First-principles data

According to r²SCAN, KHg2F6 (R32) has a net magnetic moment of 0.00 μB/formula unit.
At the r²SCAN level, L-Mg2NF shows a magnetic moment per formula unit of 0.00 μB.
At the r²SCAN level, WMoCr2 (Fm-3m) shows a net magnetic moment of 0.29 μB per formula unit.
At the DFT-LDA level, Mn6AlBSb (P-6) (remark: another spin order may be lower) shows a net moment per formula unit of 8.99 μB.
At the HSE level, ZnSnSiO5 (P21/m) shows a total magnetic moment of 0.00 μB/formula unit.
At the r²SCAN level, Na2ScAlS4 (P2/m) shows a magnetic moment of 0.00 μB per formula unit.
According to vdW-DF3-opt2, LiFePO4 (Pnma) (remark: in its own antiferromagnetic order) has a net magnetic moment of 0.00 μB/formula unit.
According to HSE, HoAs2O4I (P4/mmm) (remark: another spin order may be lower) has a magnetic moment per formula unit of 4.0 μB.
At the r2SCAN+rVV10 level, In4Se3S (R3m) shows a total magnetic moment per formula unit of 0.00 μB.
At the r2SCAN+D4 level, NbI3Br (Cm) shows a magnetic moment of 0.00 μB/formula unit.
At the AM05 level, Co3Cu2 (P3m1) (remark: another spin order may be lower) shows a total magnetic moment of 4.98 μB/formula unit.
At the GGA-PBEsol level, CsRbVF2Br4 (I-4m2) (remark: another spin order may be lower) shows a total spin moment of 1.00 μB per formula unit.
According to GGA-PBEsol, Zr5C3As2 (R-3m) has a net magnetic moment of 0.00 μB/formula unit.
At the r²SCAN level, Zr11Ga5 (Amm2) shows a net magnetic moment of 0.76 μB/formula unit.
At the r²SCAN level, CsTi4S8 (R-3m) (remark: the magnetic order is undecided) shows a total magnetic moment of 0.54 μB per formula unit.
At the GGA-PBE level, CaTiO3 (R-3) shows a total magnetic moment per formula unit of 0.00 μB.
At the r2SCAN+D4 level, Pt7Te2 (R32) shows a magnetic moment of 0.00 μB/formula unit.
At the HSE level, Ca8Sn15GeO40 (Cm) shows a magnetic moment of 0.00 μB/formula unit.
According to r2SCAN+rVV10, C8H8Cu2Mo4N4O13 (P-1) has a magnetic moment of 0.00 μB/formula unit.
At the r2SCAN+U level, Ca4MnO5 (Pmmn) shows a net moment per formula unit of 0.00 μB.
At the r²SCAN level, Ba3Ca2Ge2N6 (C2/m) shows a magnetic moment of 0.00 μB/formula unit.
According to r2SCAN+U, EuCrF6 (Fm-3m) has a total magnetic moment per formula unit of 9.00 μB.
According to r2SCAN+U, Mn2GeO4 (Imma) has a magnetic moment of 0.00 μB per formula unit.
At the r²SCAN level, Y12Os2Cu2Ag3 (Immm) shows a total spin moment per formula unit of 0.00 μB.
At the r2SCAN+U+rVV10 level, CoInTeO5 (P21/c) shows a magnetic moment of 0.00 μB per formula unit.
According to r²SCAN, ThPd4 (Imma) has a total spin moment per formula unit of 0.00 μB.
At the r²SCAN level, Al7N5 (P3m1) shows a net magnetic moment of 0.00 μB per formula unit.
According to GGA-PBE, Fe7Mn (Cmmm) (remark: another spin order may be lower) has a magnetic moment of 16.12 μB per formula unit.
At the r²SCAN level, Na2NbAsO6 (Imma) shows a total magnetic moment per formula unit of 0.00 μB.
At the HSE level, BiFeO3 (Pm-3m) (remark: another spin order may be lower) shows a magnetic moment of 5.00 μB per formula unit.
At the r²SCAN level, La3Pd20Si6 (Fm-3m) shows a total spin moment per formula unit of 0.00 μB.
According to r²SCAN, Eu2Pt3Sn5 (Cmc21) has a magnetic moment of 0.00 μB/formula unit.